According to HSE06+D3(BJ), Hf2SnS6 in C2/m has a unit-cell volume (18 atoms) of 387.9 Å³ and a volume per atom of 21.55 Å³.
At the PBE level, tetragonal Al2GaP3 in I-4m2, no. 119 shows a unit-cell volume (12 atoms) of 250.4 Å³.
At the LDA level, cubic HgO in Pm-3n, no. 223 shows a cell volume of 249.8 Å³ and a number of formula units Z of 6.
According to r2SCAN, orthorhombic AlGa2InSb4 in Amm2, no. 38 has a unit-cell volume (16 atoms) of 488.6 Å³.
According to PET-MAD-S 1.6 (machine-learned potential), orthorhombic GePb2Si in C222, no. 21 has a volume of the unit cell (8 atoms) of 202.0 Å³.
At the r2SCAN+rVV10 level, CdSe2 in Pnnm shows a unit cell volume of 150.5 Å³ and a number of formula units Z of 2.
At the MACE-MPA-0+D3(BJ) (machine-learned potential) level, rhombohedral Al2HfO6Pb in R32, no. 155 shows a unit cell volume (hexagonal axes, Z = 3) of 319.2 Å³.
According to SevenNet-l3i5+D3(BJ) (machine-learned potential), monoclinic MoSe6Te2W3 in Pm, no. 6 has a cell volume V (12 atoms) of 254.5 Å³.
According to r2SCAN, CaYCu3 in Cmcm has a unit cell volume (Z = 4) of 409.6 Å³.
At the r2SCAN level, monoclinic La3Mg7Pd4 in C2/m, no. 12 shows a unit cell volume (Z = 2) of 636.4 Å³.
According to MACE-MPA-0 (machine-learned potential), tetragonal GaMoNi2 in P4/mmm, no. 123 has a unit cell volume (4 atoms) of 50.93 Å³ and a volume per atom of 12.73 Å³.
According to r2SCAN+D4, monoclinic C8F12PtS4 in P21/c, no. 14 has a cell volume V (50 atoms) of 724.5 Å³.